Formula	Symmetry	Case	Functional	Remark	Sommerfeld coefficient γ [mJ/(mol K²)]
tetragonal Pd5Ni	P4/mmm	-	PBEsol+DMFT	-	49.668
MoPdCoNiGe2	P4mm	2 + 2 superlattice	PBEsol+DMFT	-	13.932
orthorhombic ordered Mo0.5W1.5Ta	Cmm2	-	PBEsol+DMFT	-	3.549
tetragonal Hf2Pd	I4/mmm	-	PBEsol+DMFT	-	4.590
Rh8Co	I4/mmm	-	PBEsol+DMFT	not the ground state	41.031
Co5Ni2	-	film, in (001) orientation,, parent-cubic {210} orientation, with a thickness of about 11 Å	PBEsol+DMFT	-	140.49
tetragonal Cu2CoAl3	P4/mmm	-	PBEsol+DMFT	-	10.350
tetragonal Rh2AgZn3	P4/mmm	-	PBEsol+DMFT	-	3.462
orthorhombic Ni5Si	Cmmm	-	PBEsol+DMFT	-	26.040
orthorhombic Ti4NiAl7	Immm	-	PBEsol+DMFT	-	17.29
orthorhombic ScNbP	Pnma	-	PBEsol+DMFT	-	3.495
tetragonal Co3CuAl2	P4mm	-	PBEsol+DMFT	-	39.768